Computed values

When the (001) surface of Re3HSe4 (space group P-1) is calculated with r²SCAN+rVV10, the surface energy γ is 0.17 J/m^2. When Ga2SbS4 (space group I4/m) is calculated with r²SCAN+rVV10, the effective mass of electrons is 8.40 m₀. When AuPd6V (space group P4/mmm) is calculated with DFT (r2SCAN), the density of states at the Fermi level is 0.99 per eV per atom. When Cs2Te3 (space group Cmc21) is calculated with r²SCAN+rVV10, the shear modulus is 8.0 GPa, the elastic modulus (E) is 20.1 GPa, the negative ratio of transverse to axial strain is 0.26, the ρ_calc is 4.83 g cm⁻³, the bulk modulus is 13.7 GPa and the universal anisotropy is 0.28. We ran DFT (r2SCAN) on the 193Ir Mössbauer effect in IrMn3Ti4 (space group Pmmm) and found that its isomeric shift of iridium referred to Ir metal is 1.81 mm/s. We ran r²SCAN+SOC on conduction-band electrons in Sr6BiAlB6O18 (space group R-3) (remark: The electrons are so heavy that they may hop rather than move in bands, which the calculation assumes) and found that its Seebeck coefficient at 600 K and a carrier concentration of 1e+18 cm⁻³ is -731 μV K⁻¹, its Seebeck coefficient at 600 K and a carrier concentration of 1e+19 cm⁻³ is -532 μV K⁻¹, its Seebeck coefficient at 600 K and a carrier concentration of 1e+20 cm⁻³ is -332 μV K⁻¹ and its Seebeck coefficient at 600 K and a carrier concentration of 1e+21 cm⁻³ is -118 μV K⁻¹. When AlB4N3P2 (space group R3m) (-2% biaxial strain in the (0001) plane) is calculated with DFT-PBEsol, the lowest ω_opt(Γ) (< 0 if imaginary) is 149.8 cm-1. We ran r²SCAN+rVV10 on P42/mnm RuO2(100) on P41212 MgAs4(100) and found that its smallest cross-interface atomic separation is 1.82 Å and its interfacial dipole shift is 1.23 eV. When GaCuTeSe (space group I212121) is calculated with HSE06+SOC, the intrinsic thermopower at 600 K is -557 μV K⁻¹ and the intrinsic thermopower at 900 K is -362 μV K⁻¹. When Fe3La2CaO9 (space group Pnma) is calculated with r²SCAN+U, the number of electrons in occupied 2p states per O atom is 5.0 and the barycentre of the filled part of the O 2p band referenced to the valence band edge E_v is -2.72 eV. When YSr2O3 (space group Immm) is calculated with DFT (r2SCAN), the shear modulus is 71 GPa and the elastic modulus (E) is 176 GPa. When PtVNb2 (space group P42/mmc) is calculated with DFT (r2SCAN), the atomic volume is 16.4 A^3/atom. We ran DFT (r2SCAN) on Ga2Pd8Sc (space group C2/m) and found that its V_zz(Sc) is -0.72 ×10²¹ V/m², its asymmetry parameter η of the Sc EFG tensor is 0.54, its absolute value of the nuclear quadrupole coupling constant of scandium is 3.85 MHz, its highest-frequency Sc NQR line is 0.800 MHz, its V_zz(Ga) is -3.64 ×10²¹ V/m² and its asymmetry parameter η of the Ga EFG tensor is 0.89. When Bi2Ba4O (space group I4mm) is calculated with r²SCAN+rVV10, the V_zz(O) is 2.97 ×10²¹ V/m², the asymmetry parameter η of the O EFG tensor is 0.00, the absolute value of the nuclear quadrupole coupling constant of oxygen is 1.84 MHz and the highest-frequency O NQR line is 0.552 MHz. When SnNbTiHf (space group P4mm) (+1.6% biaxial strain in the (001) plane) is calculated with DFT (r2SCAN), the ε_⊥ (normal to the (001) plane) is -1.452 %. When KNa2InF6 (space group R3) is calculated with DFT (r2SCAN), the atomic volume is 15.4 A^3/atom. When Ge substituting for O (site 8 of 8) in SiO2 (space group C2/m) (1 in 24) is calculated with DFT-PBEsol, the substitutional energy is 7.16 eV. When the (210) surface of HgMg3O4 (space group Pmn21) is calculated with DFT (r2SCAN), the surface energy γ is 1.16 J/m^2. We ran r²SCAN+U on Cu2NiO3 (space group Pmmn) and found that its vibrational contribution to the free energy at 50 K is 58 meV atom⁻¹, its vibrational contribution to the free energy at 100 K is 57 meV atom⁻¹, its vibrational contribution to the free energy at 200 K is 47 meV atom⁻¹, its vibrational contribution to the free energy at 298 K is 30 meV atom⁻¹, its vibrational contribution to the free energy at 600 K is -62 meV atom⁻¹ and its vibrational contribution to the free energy at 1000 K is -240 meV atom⁻¹. We ran DFT (r2SCAN) on Ba2BiGaO6 (space group Fm-3m) and found that its interband ε_2 at 0.5 eV is 2.2, its interband ε_2 at 0.75 eV is 2.7, its interband ε_2 at 1 eV is 2.3, its interband ε_2 at 1.25 eV is 2.1, its interband ε_2 at 1.5 eV is 1.9 and its interband ε_2 at 2 eV is 1.7. We ran DFT (r2SCAN) on AlRuSi (space group P-1) and found that its ε′(633 nm) is 19 and its ε_2 at 633 nm is 11. We ran DFT (r2SCAN) on AgLi2PO4 (space group I-42m) and found that its hole eff. mass (ab plane) is 1.2 m₀ and its c-axis hole effective mass is 12 m₀. We ran DFT (r2SCAN) on Sc4OsCu2Ga (space group R-3m) and found that its reflectance (λ = 450 nm) is 47 %, its reflectance (λ = 550 nm) is 43 %, its reflectance (λ = 633 nm) is 37 % and its reflectance (λ = 650 nm) is 36 %. We ran r²SCAN+rVV10 with HSE06 band edges on Te incorporated on the Bi sublattice (Te_Bi) in Bi4Au3La3 (space group I-43d) (in the growth that favours it most) and found that its defect formation energy E^f for a mid-gap Fermi level is 0.45 eV. We ran r²SCAN+rVV10 on InSiTe3(0001) covered by BaMg2As2(0001) and found that its work per unit area to separate the interface into two free surfaces is 0.38 J/m^2, its smallest cross-interface atomic separation is 2.95 Å and its interfacial dipole shift is -0.34 eV. When NiTaSe5 (space group Cmcm) is calculated with r²SCAN+rVV10, the exfoliation energy is 20.6 meV/Å², the exfoliation energy is 70 meV atom⁻¹, the N(E_F) of the monolayer is 0.17 per eV per atom, the monolayer work function is 5.55 eV and the layer thickness between outermost atomic planes is 4.00 Å. When O vacancy in Sr3Sn2O7 (space group Cmcm) (site 4c at 0 0.68 0.25) is calculated with hybrid DFT (HSE06) (remark: further charges may be stable; The perfect crystal gains by a distortion that a defect or a carrier set off in another calculation, so it is probably unstable at 0 K, and these numbers are for the undistorted form), the (2+/0) thermodynamic transition level above the valence band edge is 2.95 eV and the (2+/0) thermodynamic transition level below the conduction band edge is 1.14 eV. When the (100) surface of Sc2Pt2GeTe (space group I-42d) is calculated with DFT (r2SCAN), the surface energy γ is 1.20 J/m^2. We ran DFT (r2SCAN) on Cu2PdTe4 (space group Imma) and found that its interband ε_2 at 3 eV is 4.1 and its interband ε_2 at 5 eV is 7.1. When Al6PtLa2Si4 (space group R-3m) is calculated with DFT (r2SCAN), the ħω_p is 3.60 eV, the root mean square (RMS) electron velocity on the Fermi surface is 6.50 ×10⁵ m/s, the product of resistivity and mean free path is 25.6 ×10⁻¹⁶ Ω m², the minimum plasma energy ħω_p is 1.99 eV, the Drude plasma energy (maximum over directions) is 4.18 eV and the ρλ along the most favorable axis is 19.3 ×10⁻¹⁶ Ω m². When Yb2O2Te (space group P-3m1) is calculated with DFT (r2SCAN), the first-neighbor distance r(Yb–O) is 2.23 Å and the first-neighbor distance r(Yb–Te) is 3.26 Å. We ran HSE06+SOC on electrons in Mg3(AsO4)2 (space group P21/c) and found that its Seebeck coefficient at 900 K and a carrier concentration of 1e+18 cm⁻³ is -535 μV K⁻¹, its Seebeck coefficient at 900 K and a carrier concentration of 1e+19 cm⁻³ is -338 μV K⁻¹ and its Seebeck coefficient at 900 K and a carrier concentration of 1e+20 cm⁻³ is -156 μV K⁻¹.